SCAN predicts that YAu2Al (space group Fm-3m) has a unit cell volume (16 atoms) of 307.1 Å³.